DFT results

Task: estimate the r2SCAN result for hexagonal ScAgIn (P-6m2).
Answer: magnetization 0.072 T and spin polarisation at the Fermi level 41 %

Task: estimate the r2SCAN result for La3NpO4Cl4 (P4mm).
Answer: magnetization 0.20 T

Q: What does r2SCAN+U give for triclinic MnVF6 (P-1)?
A: The magnetization is 0.66 T.

Q: What does r2SCAN give for Ni3Pd5 (P4/mmm)?
A: The magnetization is 0.48 T.

Task: estimate the r2SCAN result for monoclinic GdWO4I (C2/m).
Answer: magnetization 0.60 T

Q: What does r2SCAN give for CeCuMgS3 (P21/m)?
A: The magnetization is 0.098 T.

Task: estimate the r2SCAN result for V7Al (Cmmm).
Answer: magnetization 0.089 T and spin polarisation at the Fermi level -11 %

Task: estimate the r2SCAN result for Ni2RhSn (C2/m).
Answer: magnetization 0.20 T and spin polarisation at the Fermi level -52 %